When hexagonal Mn₆Si₂B (space group P-62m, No. 189) is calculated with Meep, on r²SCAN, the extinction ratio of the wire grid at 248 nm is 29.6 dB and the optical transmission through the wire-grid polarizer (WGP) at 248 nm is 44 %.

When tetragonal barium hydride iodide (BaHI) (space group P4/nmm, No. 129) is calculated with hybrid DFT (HSE06), the calculated bandgap is 3.6 eV.